First-principles data

We ran GGA-PBE on PtCoB2 [Pmn21] and found that its volume of the unit cell (Z = 2) is 77.06 Å³ and its volume per atom is 9.633 Å³.
When NiPdGaAl [F$\bar{4}$3m, cubic] is calculated with r²SCAN, the volume of the unit cell (16 atoms) is 210.4 Å³ and the volume per atom is 13.15 Å³.
We ran r²SCAN on Ac$_{2}$InWO$_{3}$N$_{3}$ [R3, rhombohedral] and found that its volume of the unit cell (hexagonal axes, 30 atoms) is 427.2 Å³ and its volume per atom is 14.24 Å³.
We ran MACE-MPA-0 (machine-learned potential) on ZrMoN$_{2}$ [P$\bar{6}$m2, hexagonal] and found that its volume of the unit cell is 91.70 Å³ and its number of atoms in the cell is 8.
When Sr$_{2}$LaWO$_{6}$ [C2/m, monoclinic] is calculated with CHGNet 0.3.0 (machine-learned potential), the volume of the unit cell (Z = 2) is 310.2 Å³.
We ran GGA-PBEsol on La2MnIr3P4 [P-4m2] and found that its volume of the unit cell is 163.6 Å³ and its number of formula units Z is 1.
We ran r²SCAN on FeNi$_{5}$Al$_{2}$ [Pbam, orthorhombic] and found that its volume of the unit cell is 179.0 Å³ and its number of atoms in the cell is 16.
When MgHgO2 [R-3m] is calculated with GGA-PBEsol, the volume of the unit cell (hexagonal axes) is 159.5 Å³ and the number of formula units Z is 3.
We ran SevenNet-0 (machine-learned potential) on HfZrTiNi$_{4}$AsP$_{3}$ [Pm, monoclinic] and found that its volume of the unit cell is 161.1 Å³ and its number of atoms in the cell is 11.
We ran LDA on ReSTe [R3m] and found that its volume of the unit cell (hexagonal axes, Z = 3) is 175.7 Å³.
We ran r²SCAN+rVV10 on tetragonal Pt₂Mn₄YGe₂ [I4/mmm] and found that its volume of the unit cell (18 atoms) is 297.9 Å³.
We ran r²SCAN on Y2Ge3N4 [P-3m1] and found that its volume of the unit cell (Z = 1) is 128.4 Å³.
When Bi$_{2}$AsSe [R$\bar{3}$m, rhombohedral] is calculated with r²SCAN+rVV10, the volume of the unit cell (hexagonal axes, Z = 3) is 325.6 Å³.
When CrNi$_{2}$Pt$_{9}$ [P4/mmm, tetragonal] is calculated with r²SCAN, the volume of the unit cell is 173.5 Å³, the number of formula units Z is 1 and the volume per atom is 14.46 Å³.
We ran GGA-PBE on CsRbPtCl$_{3}$Br$_{3}$ [R3m, rhombohedral] and found that its volume of the unit cell (hexagonal axes) is 916.6 Å³, its number of formula units Z is 3 and its volume per atom is 33.95 Å³.
We ran r²SCAN+D4 on PbCrO4 [P21/c] and found that its volume of the unit cell (24 atoms) is 352.1 Å³.
We ran optPBE-vdW on Sc$_{2}$SeTe$_{2}$ [R$\bar{3}$m, rhombohedral] and found that its volume of the unit cell (hexagonal axes, 15 atoms) is 426.6 Å³.
When Ho$_{3}$Cu$_{4}$Sn$_{4}$ [Immm, orthorhombic] is calculated with r²SCAN, the volume of the unit cell is 445.3 Å³ and the number of formula units Z is 2.
We ran r²SCAN on LaCuIn [P$\bar{6}$2m, hexagonal] and found that its volume of the unit cell (9 atoms) is 211.9 Å³ and its volume per atom is 23.54 Å³.
When PtCo$_{3}$SiS$_{2}$ [R$\bar{3}$m, rhombohedral] is calculated with PET-OMat-S (machine-learned potential), the volume of the unit cell (hexagonal axes, Z = 3) is 280.8 Å³.
When SrMgO$_{2}$ [P4/mmm, tetragonal] is calculated with GGA-PBEsol, the volume of the unit cell (Z = 1) is 55.22 Å³ and the volume per atom is 13.80 Å³.
When MnFeF$_{5}$ [C2/c, monoclinic] is calculated with r²SCAN+U, the volume of the unit cell (Z = 4) is 368.5 Å³.
When BeNiF$_{6}$ [P1, triclinic] is calculated with r²SCAN+rVV10, the volume of the unit cell is 81.04 Å³, the number of formula units Z is 1 and the volume per atom is 10.13 Å³.
We ran r²SCAN on Cu2TaO4 [I41/amd] and found that its volume of the unit cell (28 atoms) is 353.9 Å³.
When Sc$_{2}$CdO$_{4}$ [R3m, rhombohedral] is calculated with MACE-MPA-0 (machine-learned potential), the volume of the unit cell (hexagonal axes, 21 atoms) is 287.4 Å³.
We ran GGA-PBEsol on LaZn3Ga [I4mm] and found that its volume of the unit cell is 188.6 Å³ and its number of formula units Z is 2.
We ran r²SCAN on YScSe$_{2}$ [R3m, rhombohedral] and found that its volume of the unit cell (hexagonal axes, 12 atoms) is 267.5 Å³.
When Mg$_{2}$GdYNi$_{8}$ [R3m, rhombohedral] is calculated with PBE+U, the volume of the unit cell (hexagonal axes) is 514.8 Å³ and the number of formula units Z is 3.
We ran r²SCAN+SOC on InF3 [Pm-3m] and found that its volume of the unit cell (4 atoms) is 71.20 Å³.
We ran GGA-PBEsol on AgPbTeF [P4/nmm, tetragonal] and found that its volume of the unit cell is 173.9 Å³ and its number of formula units Z is 2.
We ran r²SCAN on CaPd$_{2}$Au$_{4}$ [I4/mmm, tetragonal] and found that its volume of the unit cell is 259.4 Å³, its number of atoms in the cell is 14 and its volume per atom is 18.53 Å³.
We ran r²SCAN on CsKCd3O4 [Cm] and found that its volume of the unit cell is 341.3 Å³ and its number of atoms in the cell is 18.